Simulation summary

Formula, Space group, System, Method, Remark, Result
NiAs-type NbS, P63/mmc, +2% uniaxial strain along [1-100], optB88-vdW, -, lowest optical phonon at the zone centre (negative if imaginary) 138.6 cm⁻¹
Al2Co2Ti, "I4/mmm, #139", -, r2SCAN, doubtful, lowest optical phonon at the zone centre (negative if imaginary) -157.2 cm⁻¹
cobalt digermanide (CoGe2), "Cmce, #64", (100) in-plane biaxial strain of +3%, PET-MAD-S 1.6 (machine-learned potential), -, lowest optical phonon at the zone centre (negative if imaginary) 95.16 cm⁻¹
ZrTe2, P63mc, on the lattice of TiTe2, HSE06+D3(BJ), -, lowest optical phonon at the zone centre (negative if imaginary) 40.11 cm⁻¹
NbTi7C4, "R3m, #160", -, HSE06, -, lowest optical phonon at the zone centre (negative if imaginary) 201.2 cm⁻¹
HfSiO4, P63mc, -, GAM, -, lowest optical phonon at the zone centre (negative if imaginary) 21.45 cm⁻¹
ZnCaO2, "Cmcm, #63", -, r2SCAN, -, lowest optical phonon at the zone centre (negative if imaginary) -55.57 cm⁻¹; mean electronic relative permittivity 3.906; long-wavelength refractive index (mean over directions) 1.976
CaGeTe2, "R-3m, #166", -, PET-OMat-S (machine-learned potential), -, lowest optical phonon at the zone centre (negative if imaginary) 59.20 cm⁻¹
GaScAl, "P63/mmc, #194", -, PBEsol, -, lowest optical phonon at the zone centre (negative if imaginary) 61.78 cm⁻¹
Zn4MgS3Te2, "Imm2, #44", "ε = +2% along [100], all other strain components zero", PBEsol, -, lowest optical phonon at the zone centre (negative if imaginary) 39.53 cm⁻¹
Sc2MnOs2Sn, P-3m1, -, MACE-MPA-0 (machine-learned potential), -, lowest optical phonon at the zone centre (negative if imaginary) 104.4 cm⁻¹
NiCoIr2, "C2/m, #12", under uniaxial strain of +1.5% in the [100] direction, PBEsol, -, lowest optical phonon at the zone centre (negative if imaginary) 102.2 cm⁻¹
AgMgSn, I4mm, -, PBEsol, -, lowest optical phonon at the zone centre (negative if imaginary) 60.25 cm⁻¹; resistivity from phonons at 300 K (in the basal plane) 11.13 μΩ cm; resistivity from phonons at 300 K (along c) 13.09 μΩ cm; electron-phonon coupling constant λ 0.700; electrons' mean free path at 300 K 8.308 nm
ZrHfCN, "I41md, #109", -, PET-MAD-S 1.6 (machine-learned potential), -, lowest optical phonon at the zone centre (negative if imaginary) 136.9 cm⁻¹
MgTiZn, P4/nmm, on the lattice of MgHfZn, MACE-MPA-0 (machine-learned potential), doubtful: it relaxed to a cell whose proportions differ from the given one's by over 8%, lowest optical phonon at the zone centre (negative if imaginary) 79.27 cm⁻¹
L12 GaFe3, -, (001) in-plane biaxial strain of -1%, HSE06, -, lowest optical phonon at the zone centre (negative if imaginary) 179.2 cm⁻¹
LiSnAs, R-3m, "-3% biaxial strain in the (10-10) plane, other dimensions held", PET-OMAD-S (machine-learned potential), -, lowest optical phonon at the zone centre (negative if imaginary) 71.22 cm⁻¹
HfTiMoPt, P4mm, -, MACE-MPA-0 (machine-learned potential), -, lowest optical phonon at the zone centre (negative if imaginary) 91.46 cm⁻¹
TlIrHfMg, "F-43m, #216", -, r2SCAN, -, lowest optical phonon at the zone centre (negative if imaginary) 117.3 cm⁻¹; birefringence (extraordinary less ordinary index) 0.000
C15 TaV2, Fd-3m, +1.6% biaxial strain in the (111) plane, HISS, -, lowest optical phonon at the zone centre (negative if imaginary) 100.9 cm⁻¹
palladium diselenide (PdSe2), "P21/c, #14", (001) in-plane biaxial strain of +1%, rVV10, -, lowest optical phonon at the zone centre (negative if imaginary) 61.02 cm⁻¹
2H-silicon carbide, -, "+2.4% shear, axes [11-20] and [1-100]", PBEsol, -, lowest optical phonon at the zone centre (negative if imaginary) 251.4 cm⁻¹
Cd2Ba2P2O, "I4/mmm, #139", at the lattice parameters of Ba2Sr2P2O, r2SCAN, -, lowest optical phonon at the zone centre (negative if imaginary) -74.11 cm⁻¹
δ-Pd2Al3, P-3m1, +2% biaxial strain in the (11-20) plane, HSE06, -, lowest optical phonon at the zone centre (negative if imaginary) 135.6 cm⁻¹